Q: What does DFT-PBE give for CsGeI$_{2}$Br (Pmm2)?
A: The relative energy vs. Pmmm ordering is 12.56 meV/atom.